Simulation summary

Formula, Symmetry, Functional, Net moment with spins free to turn [μB per formula unit]
Mn3GaN, Pm-3m, "r²SCAN, by a search for non-collinear orders", 0.00